Calculated properties

We ran r2SCAN meta-GGA on La3Ge6N11 (P4bm) and found that its single-axis rms displacement u_rms (La, 298 K) is 0.075 Å, its single-axis rms displacement u_rms (Ge, 298 K) is 0.059 Å and its single-axis rms displacement u_rms (N, 298 K) is 0.086 Å.
When CdMoTeO6 (P-421m) is calculated with r2SCAN+rVV10, the single-axis rms displacement u_rms (Cd, 298 K) is 0.097 Å, the single-axis rms displacement u_rms (Mo, 298 K) is 0.090 Å, the single-axis rms displacement u_rms (Te, 298 K) is 0.084 Å and the single-axis rms displacement u_rms (O, 298 K) is 0.119 Å.
When Ga2(SeO4)3 (gallium selenate) (R-3) is calculated with r2SCAN meta-GGA, the single-axis rms displacement u_rms (Ga, 298 K) is 0.080 Å, the single-axis rms displacement u_rms (Se, 298 K) is 0.077 Å and the single-axis rms displacement u_rms (O, 298 K) is 0.113 Å.
When margarosanite (PbCa2Si3O9) is calculated with r2SCAN meta-GGA, the single-axis rms displacement u_rms (Ca, 298 K) is 0.090 Å, the single-axis rms displacement u_rms (Pb, 298 K) is 0.097 Å, the single-axis rms displacement u_rms (Si, 298 K) is 0.075 Å and the single-axis rms displacement u_rms (O, 298 K) is 0.093 Å.
We ran r2SCAN meta-GGA on Cs2KRhC6N6 (P2_1/c) and found that its single-axis rms displacement u_rms (Cs, 298 K) is 0.214 Å, its single-axis rms displacement u_rms (K, 298 K) is 0.174 Å, its single-axis rms displacement u_rms (Rh, 298 K) is 0.151 Å, its single-axis rms displacement u_rms (C, 298 K) is 0.179 Å and its single-axis rms displacement u_rms (N, 298 K) is 0.231 Å.
We ran r2SCAN meta-GGA on BaZnO2 (barium zincate) (Cmcm) and found that its single-axis rms displacement u_rms (Ba, 298 K) is 0.086 Å, its single-axis rms displacement u_rms (Zn, 298 K) is 0.078 Å and its single-axis rms displacement u_rms (O, 298 K) is 0.096 Å.
We ran r2SCAN meta-GGA on InY3C (Pm-3m) and found that its single-axis rms displacement u_rms (Y, 298 K) is 0.084 Å, its single-axis rms displacement u_rms (In, 298 K) is 0.090 Å and its single-axis rms displacement u_rms (C, 298 K) is 0.074 Å.
When MoLa3O7 (P2_12_12_1) is calculated with r2SCAN+U, the single-axis rms displacement u_rms (La, 298 K) is 0.075 Å, the single-axis rms displacement u_rms (Mo, 298 K) is 0.062 Å and the single-axis rms displacement u_rms (O, 298 K) is 0.093 Å.
When Ca2NH (calcium nitride hydride) (Fd-3m) is calculated with r2SCAN meta-GGA, the single-axis rms displacement u_rms (Ca, 298 K) is 0.083 Å, the single-axis rms displacement u_rms (N, 298 K) is 0.085 Å and the single-axis rms displacement u_rms (H, 298 K) is 0.176 Å.
When In2FeBiO6 (R3) is calculated with r2SCAN+U, the single-axis rms displacement u_rms (Bi, 298 K) is 0.078 Å, the single-axis rms displacement u_rms (Fe, 298 K) is 0.072 Å, the single-axis rms displacement u_rms (In, 298 K) is 0.070 Å and the single-axis rms displacement u_rms (O, 298 K) is 0.086 Å.
When ZnMg2N2 (C2/m) is calculated with r2SCAN meta-GGA, the single-axis rms displacement u_rms (Mg, 298 K) is 0.083 Å, the single-axis rms displacement u_rms (Zn, 298 K) is 0.090 Å and the single-axis rms displacement u_rms (N, 298 K) is 0.079 Å.
When iron metagermanate clinopyroxene is calculated with r2SCAN+U, the single-axis rms displacement u_rms (Fe, 298 K) is 0.078 Å, the single-axis rms displacement u_rms (Ge, 298 K) is 0.067 Å and the single-axis rms displacement u_rms (O, 298 K) is 0.083 Å.
When Cu2Cd Laves phase (P63/mmc) is calculated with r2SCAN meta-GGA, the single-axis rms displacement u_rms (Cu, 298 K) is 0.096 Å and the single-axis rms displacement u_rms (Cd, 298 K) is 0.099 Å.
When α-copper gallium oxide is calculated with r2SCAN meta-GGA, the single-axis rms displacement u_rms (Cu, 298 K) is 0.098 Å, the single-axis rms displacement u_rms (Ga, 298 K) is 0.063 Å and the single-axis rms displacement u_rms (O, 298 K) is 0.068 Å.
When K2Te2O5 (potassium ditellurite) (P2_1/c) is calculated with r2SCAN meta-GGA, the single-axis rms displacement u_rms (K, 298 K) is 0.133 Å, the single-axis rms displacement u_rms (Te, 298 K) is 0.103 Å and the single-axis rms displacement u_rms (O, 298 K) is 0.129 Å.
We ran r2SCAN meta-GGA on TiCr3Cu2S8 (R-3m) and found that its single-axis rms displacement u_rms (Cu, 298 K) is 0.093 Å, its single-axis rms displacement u_rms (Cr, 298 K) is 0.080 Å, its single-axis rms displacement u_rms (Ti, 298 K) is 0.108 Å and its single-axis rms displacement u_rms (S, 298 K) is 0.082 Å.
When monoclinic strontium zinc tungstate is calculated with r2SCAN meta-GGA, the single-axis rms displacement u_rms (Sr, 298 K) is 0.091 Å, the single-axis rms displacement u_rms (Zn, 298 K) is 0.077 Å, the single-axis rms displacement u_rms (W, 298 K) is 0.061 Å and the single-axis rms displacement u_rms (O, 298 K) is 0.095 Å.
When AgY3SiS7 (P6_3) is calculated with r2SCAN meta-GGA, the single-axis rms displacement u_rms (Ag, 298 K) is 0.107 Å, the single-axis rms displacement u_rms (Y, 298 K) is 0.091 Å, the single-axis rms displacement u_rms (Si, 298 K) is 0.081 Å and the single-axis rms displacement u_rms (S, 298 K) is 0.089 Å.
We ran r2SCAN meta-GGA on Zn3Zr3C (Fd-3m) and found that its single-axis rms displacement u_rms (Zr, 298 K) is 0.066 Å, its single-axis rms displacement u_rms (Zn, 298 K) is 0.080 Å and its single-axis rms displacement u_rms (C, 298 K) is 0.070 Å.
We ran r2SCAN+U on Ca6Ni5O15 (P21) and found that its single-axis rms displacement u_rms (Ca, 298 K) is 0.085 Å, its single-axis rms displacement u_rms (Ni, 298 K) is 0.063 Å and its single-axis rms displacement u_rms (O, 298 K) is 0.085 Å.
When Eu4OBr6 (P6_3mc) is calculated with r2SCAN+rVV10, the single-axis rms displacement u_rms (Eu, 298 K) is 0.120 Å, the single-axis rms displacement u_rms (O, 298 K) is 0.107 Å and the single-axis rms displacement u_rms (Br, 298 K) is 0.129 Å.
We ran r2SCAN meta-GGA on HfCrAgS4 (Cm) and found that its single-axis rms displacement u_rms (Ag, 298 K) is 0.209 Å, its single-axis rms displacement u_rms (Cr, 298 K) is 0.086 Å, its single-axis rms displacement u_rms (Hf, 298 K) is 0.096 Å and its single-axis rms displacement u_rms (S, 298 K) is 0.091 Å.
We ran r2SCAN meta-GGA on InNaS2 (R-3m) and found that its single-axis rms displacement u_rms (Na, 298 K) is 0.131 Å, its single-axis rms displacement u_rms (In, 298 K) is 0.093 Å and its single-axis rms displacement u_rms (S, 298 K) is 0.093 Å.
When KScHBP2O9 (P-1) is calculated with r2SCAN meta-GGA, the single-axis rms displacement u_rms (K, 298 K) is 0.132 Å, the single-axis rms displacement u_rms (Sc, 298 K) is 0.078 Å, the single-axis rms displacement u_rms (H, 298 K) is 0.208 Å, the single-axis rms displacement u_rms (B, 298 K) is 0.084 Å, the single-axis rms displacement u_rms (P, 298 K) is 0.075 Å and the single-axis rms displacement u_rms (O, 298 K) is 0.101 Å.